Crystal, Space group, Case, Functional, Remark, Result
NiPdB, P4/nbm, 2 + 2 superlattice, HSE06, -, electronic density of states near the Fermi level (within about 0.4 eV) 0.322 states/eV per atom
WMo₁₀, C2/m, -, PBEsol, -, electronic density of states near the Fermi level (within about 0.4 eV) 0.642 states/eV per atom
Ba₃Hf₂VO₉, P3̄m1, "v_{O}⁰ (next to 2 Hf), 30-atom simulation cell", LDA, doubtful, electronic density of states near the Fermi level (within about 0.4 eV) 0.282 states/eV per atom
PdCuSn₄, Fmmm, -, HISS, -, electronic density of states near the Fermi level (within about 0.4 eV) 0.329 states/eV per atom
VMo₃S₇Se, P3m1, in the NbMo₃S₇Se lattice, rVV10, -, electronic density of states near the Fermi level (within about 0.4 eV) 0.147 states/eV per atom; near-E_F spin polarization -38.94 %; Voigt–Reuss–Hill shear modulus 29.78 GPa; Hill-averaged Young's modulus 73.89 GPa; C11 174.3 GPa; C12 47.45 GPa
Ti₄CdCu, Pmmn, -, PBEsol, -, electronic density of states near the Fermi level (within about 0.4 eV) 0.849 states/eV per atom; Voigt–Reuss–Hill shear modulus 42.71 GPa; Hill-averaged Young's modulus 114.7 GPa; highest Γ-point phonon frequency of the simulation cell 294.4 cm-1; isotropic Poisson ratio (VRH) 0.343; longitudinal acoustic velocity (polycrystalline average) 5.339 km/s
Pt2Ag3, P2/m, "neutral Pt vacancy (next to 10 Ag and 2 Pt), 40-atom cell", HISS, -, electronic density of states near the Fermi level (within about 0.4 eV) 0.319 states/eV per atom
CoAsS, Pmn2₁, -, PBEsol, -, electronic density of states near the Fermi level (within about 0.4 eV) 0.155 states/eV per atom
CaZn₂Al₂, I4/mmm, "Ca_{Al}⁰, 25-atom simulation cell", LDA, -, electronic density of states near the Fermi level (within about 0.4 eV) 0.377 states/eV per atom
Sc6Zr3SO2, C2/m, -, r²SCAN+D3(BJ), -, electronic density of states near the Fermi level (within about 0.4 eV) 0.857 states/eV per atom; excess enthalpy over a mechanical mixture of Cmmm Sc₂ZrO and Cmmm Sc₂ZrS 30.48 meV per atom
NdIrInGa₄, P4/mmm, -, mBEEF, -, electronic density of states near the Fermi level (within about 0.4 eV) 0.440 states/eV per atom; near-E_F spin polarization 32.39 %; largest single-site spin moment (m_max) 2.927 μB
Co4Ni4AsP3, I4mm, -, PBEsol, "doubtful: the average over energy may be far from the value at the Fermi level itself, and can even change the other way", electronic density of states near the Fermi level (within about 0.4 eV) 0.397 states/eV per atom
RuRh₄, C2/m, "Oᵢ⁰, 30-atom simulation cell", HSE06, -, electronic density of states near the Fermi level (within about 0.4 eV) 0.856 states/eV per atom
Ca₂LaAlO, P4/mmm, -, PBEsol, -, electronic density of states near the Fermi level (within about 0.4 eV) 0.392 states/eV per atom
MoFe₂Al, Fm3̄m, "Pb_{Mo}, substitution level 1/8", MVS, not the ground state; doubtful, electronic density of states near the Fermi level (within about 0.4 eV) 1.020 states/eV per atom; near-E_F spin polarization -33.99 %; net spin magnetic moment per cell 29.85 μB; largest single-site spin moment (m_max) 2.340 μB
AgCu2I4, P-42m, "neutral I vacancy, 28-atom cell", vdW-DF, -, electronic density of states near the Fermi level (within about 0.4 eV) 0.713 states/eV per atom